Cs$_2$NpTe$_3$ (Cmcm, no. 63) by r2SCAN+rVV10 → absolute value of the spin moment μ$_S$ at the Np site (SOC included) 3.48 μB
NaAgMgF4 (Imma) by DFT-r2SCAN → average electron effective mass 0.64 m₀
KNa$_4$Sb$_3$Sn (P2$_1$/c, no. 14) by r2SCAN+rVV10 → density of states effective mass for electrons 1.3 m₀, effective DOS N$_c$ (T = 300 K) 3.9e+19 cm^-3, energy difference between the first and second conduction bands 0.00 eV, hole effective mass m$_h$* 0.74 m₀, m*$_{DOS}$,h 1.0 m₀, valence band effective density of states N$_v$ at 300 K 2.5e+19 cm^-3
BrC$_2$Pu$_2$ (C2/c, no. 15) by DFT-r2SCAN → number of electrons in occupied 6d states per Pu atom 1.9, occupied Pu 6d band centre relative to E$_F$ -3.82 eV, number of electrons in occupied 5f states per Pu atom 5.3, occupied Pu 5f band centre relative to E$_F$ -1.12 eV, number of electrons in occupied 2p states per C atom 2.9, occupied C 2p band centre relative to E$_F$ -4.17 eV